DFT results

Compound, Symmetry, System, Method, Remark, Result, expt.
trigonal BaSi2, P-3m1, "-2.4% uniaxial strain along [11-20], other dimensions held", PBEsol, -, electron-phonon mass enhancement parameter λ 0.406; electronic MFP λ_e (T = 300 K) 8.136 nm, -
Ti2Nb2CN3, Amm2, -, r2SCAN, -, electron-phonon mass enhancement parameter λ 1.007; electronic MFP λ_e (T = 300 K) 1.948 nm, -
rock-salt NbC, Fm-3m, +2% biaxial strain in the (110) plane, r2SCAN, doubtful, electron-phonon mass enhancement parameter λ 1.284; electronic MFP λ_e (T = 300 K) 2.386 nm, "unstrained NbC (NaCl type, Fm-3m): electron–phonon coupling constant = 0.7 (by McMillan's formula, derived from measured Tc and Debye temperature)"
Zr3Ir2NiZnAl2, No. 38, -, r2SCAN, doubtful, electron-phonon mass enhancement parameter λ 0.467, -
BaCaAuAg, No. 38, -, r2SCAN, -, electron-phonon mass enhancement parameter λ 0.337; electronic MFP λ_e (T = 300 K) 7.504 nm, -